Simulation summary

tetragonal AgMnOsO$_4$ (P4$_1$22, No. 91) by r2SCAN meta-GGA (remark: another spin order may be lower) → total spin moment 5.59 μB/formula unit
antiperovskite Mn$_3$InC by RPBE (remark: other calculations of this phase find no net moment) → total spin moment 5.86 μB/formula unit
monoclinic Zn$_{26}$SnTe$_{27}$ (Cm, No. 8) by r2SCAN+rVV10 → total spin moment 0.00 μB/formula unit
triclinic Ca$_{16}$La$_7$BeSb$_8$O$_{48}$ (P1, No. 1) by r2SCANh (remark: the magnetic order is undecided) → total spin moment 1.00 μB/formula unit